r²SCAN gives hexagonal ScCuGe (P-62m) a density of states within about 0.2 eV of the Fermi level of 0.152 states/eV per atom.

r²SCAN gives Zr3Ni3PdAs4 (Pm) a nearest neighbours (Ni–As) of 2.38 Å, a nearest neighbours (Pd–As) of 2.48 Å and a nearest neighbours (Zr–As) of 2.61 Å.

HSE predicts that the double perovskite Ca2AlNbO6(010) surface (8.1 Å thick film) has a mean distance to the nearest neighbour of 1.946 Å, a distance between the film's outermost nuclei of 7.357 Å and a shortest distance between two atoms of 1.751 Å.

TM gives As substituting for Se in Sc2SSe2 (Immm) (10% As) a computed gap between filled and empty levels of 0.000 eV.

r²SCAN gives monoclinic NiRuSe4 (P21/c) (at 300 kelvin) a lattice thermal conductivity of 10 W/(m K), an isotopically pure lattice thermal conductivity of 11 W/(m K), a lattice thermal conductivity in 100 nm grains of 7.2 W/(m K), a lattice thermal diffusivity of 4.8 mm²/s, an isochoric heat capacity of 2.15 MJ/(m³ K) and a heat capacity weighted anharmonic linewidth percent of frequency of 0.35.

r²SCAN gives a-Fe62Co14Ni7B17 (remark: a learned potential made the glass) a harmonic heat capacity (500 K) of 0.481 J/(g K) and a harmonic heat capacity (600 K) of 0.489 J/(g K).

rVV10 gives Ni2PtAl3 (P3m1) (+1% biaxial strain in the (10-10) plane) a volume of 14.1 Å³ per atom.

r2SCAN + spin-orbit coupling gives orthorhombic K2NaInP2 (Ibam) a undoped Seebeck coefficient with scattering by density of states (900 K) of -886 μV/K.

EV93 gives a neutral vacancy on the Sn sublattice (VSn) (next to 1 Au and 1 Sn) in triclinic Sr3AuSn3 (P-1) (simulation box of 28 atoms) a density of states within about 0.4 eV of the Fermi level of 0.357 states/eV per atom.

r2SCAN + spin-orbit coupling gives heideite (FeTi2S4) an orbital moments (spins along b, Ti) of -0.012 μB.

TASK gives double perovskite Ca2LaNbO6 (ε_[001] = +1%, uniaxial) a computed band gap of 4.35 eV.

r²SCAN gives RuAsP (Pmn21) (at 300 K) a cubic forces at classical thermal displacements percent of harmonic of 12, a four phonon percent of heat carrying phonons scattering of 2 and a tunnelling percent of conductivity of 0.00.

r2SCAN+U and HSE06 predicts that monoclinic FeV3O8 (Cm) has an electronic permittivity of 5.70, an ionic permittivity of 16.7, a refractive index of 2.39, a birefringence of 0.279, a reflectance below the gap of 0.168 and an electronic polarisability of 20.1 Å³ per formula unit.

r²SCAN gives tetragonal TaNb7Mn16Sn8 (I4mm) a density of 8.22 g/cm³, an energy above competing phases of 37 meV/atom, a cohesive energy of 4.17 eV/atom and a states at Fermi level of 0.52 per eV per atom.

r²SCAN gives CuZnAl4 (I41/amd) a unscreened plasma energy of free electrons of 6.62 eV, a lowest plasmon of 15.28 eV, a sunlight absorbed by an opaque piece of 37 %, a daylight through a 10 nm film of 14 %, a width of hyperbolic range of 0.00 eV and a mean interband ε2 from 800 to 2500 nm of 14.

DFT-LDA gives monoclinic Cu2HgSiSe2Te2 (C2) (remark: doubtful: it includes the strain energy of another functional's geometry) a formation energy of -0.17 eV per atom.

WC predicts that a neutral vacancy on the Zn sublattice (VZn) in monoclinic CuZnF5 (C2/c) (28 atoms per supercell, pure elements as reference) (remark: not the ground state; doubtful: it includes the strain energy of another functional's geometry) has a formation energy of 7.39 eV.

r2SCAN+rVV10 predicts that Y4SbTe3 (Pm-3m) has a nearest neighbours (Y–Sb) of 3.07 Å and a nearest neighbours (Y–Te) of 3.07 Å.

r²SCAN gives YZrO2N (C2/m) a density of 5.84 g/cm³ and a cohesive energy of 7.10 eV/atom.

r²SCAN gives tetragonal K2MgH4 (I4/mmm) (at 300 kelvin) a median free path (heat carriers) of 93 nm, a median speed (heat carriers) of 3.2 km/s and a median lifetime (heat carriers) of 25 ps.

PBEsol+DMFT predicts that PtCuF4 (Immm) has a largest lasting moment of a d shell in the paramagnet of 0.960 μB and a largest instantaneous moment of a d shell of 0.994 μB.

r²SCAN gives Zr3Fe3GaGe2 (P-62m) a magnetic moment of 0.00 μB per atom.

r²SCAN predicts that Sc3Cu2Ga (P4/mmm) has a mean Bader charge (Sc) of 1.47 e, a mean Bader charge (Cu) of -1.50 e and a mean Bader charge (Ga) of -1.43 e.

r²SCAN gives substitutional Zn on the Co site (ZnCo) (next to 9 Co and 3 Rh) in trigonal RhCo2Ag (P3m1) (1-in-18 replacement) (remark: doubtful: the cells may differ in a second way, such as a distortion that only some of them made, so their differences needn't come from the stated change) a lattice constant a of 2.688 Å, a lattice constant c of 8.598 Å, a mean distance from the doped site to its 12 nearest neighbours of 2.639 Å and a change in volume per atom of 1.077 %.